Simulation summary

Formula  Symmetry  Method  Permittivity at 633 nm (ε1)  Permittivity at 633 nm (ε2)
CaLaRh2  Fm-3m  r²SCAN  -2.3  12
EuN2Ti  Pmmn  r²SCAN  6.9  3.1
Sb2SiZr5  I4/mcm  r²SCAN  1.2  16
CCoPdSc2  P4/mmm  r²SCAN  0.98  13